Calculated properties

Crystal  Space group  Functional  Relative temperature coefficient of the electron-phonon resistivity, d(ln ρ)/dT, at 300 K [% per K]
Sc$_4$GeTe$_3$  Cmmm  Ziman's formula (on r2SCAN's electron-phonon coupling, with PBEsol's spin-orbit correction)  0.364